DFT results

Rb2SrCd2O4 (C2/m) by DFT-r2SCAN -> ρ_calc 5.07 g cm⁻³, energy relative to competing phases -5 meV atom⁻¹, E_coh 3.51 eV per atom